First-principles data

[r²SCAN+rVV10, harmonic] KAuTe in P63/mmc: highest frequency in the r²SCAN phonon dispersion = 168 cm^-1, largest imaginary phonon frequency (r2SCAN, given as negative, 0 if none) = 0 cm^-1, softest optical mode frequency at the Γ point (r2SCAN, negative for an unstable mode) = 33 cm^-1, average vibrational frequency of Te (r2SCAN) = 102 cm^-1, single-axis r.m.s. atomic displacement √⟨u²⟩ of Te at T = 0 K (r2SCAN meta-GGA) = 0.0425 Å, average force constant of the Te atoms from the r2SCAN meta-GGA = 96 N/m